DFT results

## Sn4CuPt3Ba2 in P-4m2
r²SCAN results
reflectance dip wavelength: 740 nm
reflectance at the dip minimum: 59 %

## Zn3NiLa2Ge4 in P-4m2
r²SCAN results
reflectance dip wavelength: 410 nm
reflectance at the dip minimum: 47 %

## FeNp2N3 in Immm
r²SCAN results
reflectance dip wavelength: 570 nm
reflectance at the dip minimum: 33 %

## Ga2NiTb in Cmcm
r²SCAN results
reflectance dip wavelength: 400 nm
reflectance at the dip minimum: 43 %

## CaAlSi in P63/mmc
r²SCAN results
reflectance dip wavelength: 420 nm
reflectance at the dip minimum: 39 %

## AlGa2Pd4Mg in R-3m
r²SCAN results
reflectance dip wavelength: 470 nm
reflectance at the dip minimum: 21 %

## In2FeSc6 in P-62m
r²SCAN results
reflectance dip wavelength: 540 nm
reflectance at the dip minimum: 41 %

## Ga2Rh4FeY in P4/mmm
r²SCAN results
reflectance dip wavelength: 510 nm
reflectance at the dip minimum: 51 %

## RbTe2O6 in Fd-3m
r²SCAN results
reflectance dip wavelength: 520 nm
reflectance at the dip minimum: 0.0 %

## Mg2Pd2Si3 in C2/m
r²SCAN results
reflectance dip wavelength: 600 nm
reflectance at the dip minimum: 52 %

## RhLaPF in P4/nmm
r²SCAN results
reflectance dip wavelength: 510 nm
reflectance at the dip minimum: 37 %

## InPtNiHf in F-43m
r²SCAN results
reflectance dip wavelength: 520 nm
reflectance at the dip minimum: 38 %